First-principles data

According to PBE, orthorhombic Rb$_3$SbS$_4$ (#36) has a total spin moment of 0.00 μB/formula unit.
At the r²SCAN+rVV10 level, orthorhombic Ca$_3$AlAs$_3$ (#62) shows a total spin moment of 0.00 μB/formula unit.
At the r²SCAN+U level, rhombohedral ZnCrTi(PO$_4$)$_3$ (#161) shows a total spin moment of 3.00 μB/formula unit.
According to r²SCAN+rVV10, monoclinic Tl$_5$SrTiVS$_8$ (#4) has a total spin moment of 0.00 μB/formula unit.
According to r²SCAN, cubic perovskite KBeH$_3$ has a total spin moment of 0.00 μB/formula unit.
According to r²SCAN+rVV10, α-lithium gallate has a total spin moment of 0.00 μB/formula unit.
According to r²SCAN, cubic LiPdCuSb (#216) has a total spin moment of 0.00 μB/formula unit.
At the r²SCAN level, orthorhombic CaPtIn$_2$ (#63) shows a total spin moment of 0.00 μB/formula unit.